Crystal  Space group  Theory  Result
Cu2 Hf1 Sc1  Fm-3m  DFT (r2SCAN)  unit cell volume 268.8 Å³; number of formula units Z 4
Na2 Te4 Zn3  P-43m  MACE-MPA-0 (machine-learned potential)  unit cell volume (Z = 1) 283.2 Å³
H6 K1 Pt1 Tl1  F-43m  DFT (r2SCAN)  unit cell volume 550.1 Å³; number of atoms in the cell 36
Cu2 Ge3 I12 Zn2  P-1  r²SCAN+rVV10  unit-cell volume (Z = 2) 1291 Å³
Y-caesium tin iodide  -  HSE06+D3  cell volume (20 atoms) 834.0 Å³
EuAuBi  P63mc  DFT (r2SCAN)  cell volume V (6 atoms) 167.6 Å³
O4 Si1 Sn1  Cmmm  DFT (r2SCAN)  conventional cell volume 118.6 Å³; number of formula units Z 2
Fe2 Hf3 Ni1  P4/mmm  MACE-MPA-0 (machine-learned potential)  conventional cell volume (Z = 1) 93.71 Å³
Hf2 N2 Se1  P-3m1  hybrid DFT (HSE06)  unit cell volume (5 atoms) 74.75 Å³
hexagonal vanadium disilicide  -  MS2  volume of the unit cell (9 atoms) 112.4 Å³
Ge1 O4 Si1  Pmn21  PET-OMAD-S (machine-learned potential)  volume of the unit cell 103.5 Å³; number of formula units Z 2; volume per atom 8.628 Å³
Cd2 Hg1 S1 Se2  P3m1  DFT (r2SCAN)  conventional cell volume (6 atoms) 134.1 Å³